At the DFT (LDA) level, zinc-blende CdTe (F-43m) (+1% biaxial strain parallel to (001)) shows a lowest zone-centre optic mode frequency (negative when imaginary) of 146.0 cm⁻¹.

According to DFT (r2SCAN), cubic NaIn2 (Fd-3m) has a lowest zone-centre optic mode frequency (negative when imaginary) of 33.32 cm⁻¹, an e-ph coupling constant of 1.232 and an electron mean free path at 300 K of 4.278 nm.

According to CHGNet 0.3.0 (machine-learned potential), AlB2-type NbB2 (P6/mmm) (+2% biaxial strain in the (11-20) plane) has a lowest zone-centre optic mode frequency (negative when imaginary) of -109.6 cm⁻¹.

At the GFN1-xTB (tight binding) level, α-Ti (P6_3/mmc) (+0.8% biaxial strain parallel to (0001)) shows a lowest zone-centre optic mode frequency (negative when imaginary) of 153.7 cm⁻¹.

According to PET-OMat-S (machine-learned potential), cubic Ni2AgIn (Fm-3m) has a lowest zone-centre optic mode frequency (negative when imaginary) of 137.8 cm⁻¹.

According to DFT-PBEsol, tetragonal MgZn2Te3 (I-4m2) has a lowest zone-centre optic mode frequency (negative when imaginary) of 27.97 cm⁻¹, a directionally averaged lattice thermal conductivity κL at 300 K of 10.85 W/(m·K), a lattice thermal conductivity κ⊥ (normal to c) at 300 K of 12.51 W/(m·K) and a κl,avg (300 K, no isotope scattering) of 11.18 W/(m·K).

According to DFT (r2SCAN), hexagonal HfMoN2 (P-6m2) has a lowest zone-centre optic mode frequency (negative when imaginary) of 149.4 cm⁻¹.

According to DFT-PBEsol, hcp Zn (P63/mmc) has a lowest zone-centre optic mode frequency (negative when imaginary) of 73.10 cm⁻¹.

At the DFT-PBEsol level, tetragonal Ba2HfO4 (I4/mmm) (under uniaxial strain of -3% in the [001] direction, other dimensions fixed) shows a lowest zone-centre optic mode frequency (negative when imaginary) of 96.12 cm⁻¹.

At the AM05 level, cubic TiWTaAl (F-43m) (with the lattice vectors of TiWMoAl) shows a lowest zone-centre optic mode frequency (negative when imaginary) of 152.8 cm⁻¹.

At the DFT (r2SCAN) level, trigonal AgCuTi (P3m1) shows a lowest zone-centre optic mode frequency (negative when imaginary) of 71.84 cm⁻¹.

At the DFT-PBEsol level, trigonal CaMg2As2 (P-3m1) shows a lowest zone-centre optic mode frequency (negative when imaginary) of 110.7 cm⁻¹, a ⟨ε∞⟩ of 9.152, a directionally averaged lattice thermal conductivity κL at 300 K of 5.790 W/(m·K), a lattice thermal conductivity κ⊥ (normal to c) at 300 K of 6.035 W/(m·K), a c-axis lattice thermal conductivity at 300 K of 5.298 W/(m·K) and a κl,avg (300 K, no isotope scattering) of 5.856 W/(m·K).

At the DFT-PBE level, tetragonal Rb2PtCl4 (P4/mmm) shows a lowest zone-centre optic mode frequency (negative when imaginary) of 56.80 cm⁻¹.

According to DFT-PBEsol, L11 PtCu (+3% (0001) biaxial strain, out-of-plane dimension fixed) has a lowest zone-centre optic mode frequency (negative when imaginary) of 110.1 cm⁻¹, a phonon-limited in-plane resistivity ρab at 300 K of 3.562 μΩ·cm, an e-ph resistivity at 300 K (I ∥ c) of 6.582 μΩ·cm, an e-ph coupling constant of 0.167 and an electron mean free path at 300 K of 23.67 nm.

At the PET-OMat-S (machine-learned potential) level, tetragonal HfNbCSi (P4/mmm) shows a lowest zone-centre optic mode frequency (negative when imaginary) of -77.67 cm⁻¹.

At the PET-OMat-S (machine-learned potential) level, w-BN (P6_3mc) (-2% biaxial strain parallel to (10-10)) shows a lowest zone-centre optic mode frequency (negative when imaginary) of 443.6 cm⁻¹, a directionally averaged lattice thermal conductivity κL at 300 K of 787.4 W/(m·K), a lattice thermal conductivity κ⊥ (normal to c) at 300 K of 812.8 W/(m·K), a c-axis lattice thermal conductivity at 300 K of 736.8 W/(m·K) and a κl,avg (300 K, no isotope scattering) of 1412 W/(m·K). In experiments on unstrained BN (cubic, F-43m), the thermal conductivity is 6 W/(cm K) (polycrystal). In experiments on unstrained BN (h-BN, P63/mmc), the thermal conductivity is 602 W/(m K) (in the basal plane, 298 K, trilayer, uncertainty 247). In experiments on unstrained BN (hexagonal, P63/mmc), the thermal conductivity is 1.7 W/(m K) (polycrystal, along c, 298 K, pyrolytic BN, textured).

At the PET-OMat-S (machine-learned potential) level, L12 LuPt3 (Pm-3m) shows a lowest zone-centre optic mode frequency (negative when imaginary) of 115.6 cm⁻¹.

According to DFT-PBEsol, MgZnSe2 (P3m1) has a lowest zone-centre optic mode frequency (negative when imaginary) of 49.44 cm⁻¹, a ⟨ε∞⟩ of 5.979, a mean linear expansion coefficient α at 300 K of 5.517 ppm/°C, a linear thermal expansivity normal to the c-axis at 300 K of 7.623 ppm/°C, a linear thermal expansion coefficient parallel to the c axis at 300 K of 1.304 ppm/°C and a Grüneisen parameter at 300 K of 0.570.

At the MACE-MPA-0 (machine-learned potential) level, Ba2TiTaO6 (P4/mmm) shows a lowest zone-centre optic mode frequency (negative when imaginary) of 96.78 cm⁻¹.

At the EAM (force field) level, L10 FeNi (P4/mmm) (under uniaxial strain of -3% in the [110] direction, other dimensions fixed) shows a lowest zone-centre optic mode frequency (negative when imaginary) of 374.5 cm⁻¹.

At the SevenNet-0 (machine-learned potential) level, trigonal InGaAlAs3 (P3m1) shows a lowest zone-centre optic mode frequency (negative when imaginary) of 42.57 cm⁻¹.

According to PET-MAD-S 1.6 (machine-learned potential), trigonal BeZnSe2 (P3m1) has a lowest zone-centre optic mode frequency (negative when imaginary) of 75.39 cm⁻¹.

At the DFT (r2SCAN) level, Y2C (R-3m) (+3% uniaxial strain along [0001]) shows a lowest zone-centre optic mode frequency (negative when imaginary) of 128.4 cm⁻¹.

At the PBE+D3 level, rhombohedral ZnAl (R-3m) (remark: doubtful: the result may have an error that comes from the set-up or the analysis) shows a lowest zone-centre optic mode frequency (negative when imaginary) of 173.1 cm⁻¹.